Computed values

We ran r2SCAN+rVV10 on melt-quenched amorphous germanium-antimony-selenium (6 at.% Ge, 34 at.% Sb and 60 at.% Se) (remark: a learned potential made the glass) and found that its optical relative permittivity ε_opt is 9.90 and its relative permittivity εr (static) is 26.0.